First-principles data

amorphous La58Hf42 oxide by r2SCAN with HSE06's shift (remark: a learned potential made the glass) => theoretical Tauc gap 5.284 eV, refractive index at 633 nm 2.064
a-Sn$_{0.73}$In$_{0.27}$O$_{1.865}$ by r2SCAN with HSE06's shift (remark: a learned potential made the glass) => theoretical Tauc gap 2.061 eV, refractive index at 633 nm 2.123
a-As$_{9}$Si$_{20}$Te$_{71}$ by r2SCAN with HSE06's shift (remark: a learned potential made the glass; this method failed a lab check: Tauc gap, between like materials) => theoretical Tauc gap 0.847 eV
a-Si$_{0.71}$Ca$_{0.19}$B$_{0.1}$O$_{x}$N$_{y}$ (N/(N+O) = 0.71) by r2SCAN with HSE06's shift (remark: a learned potential made the glass) => theoretical Tauc gap 4.612 eV, refractive index at 633 nm 1.889